Simulation summary

Within PET-MAD-S 1.6 (machine-learned potential), Pd1 Pt3 Te4 (C2/m) is found to have a volume of the unit cell (16 atoms) of 350.6 Å³.
Cu1 Os2 Sb4 Sn1 (I-42m) was studied in r²SCAN, where its volume of the unit cell equals 444.8 Å³ and its number of formula units Z equals 2.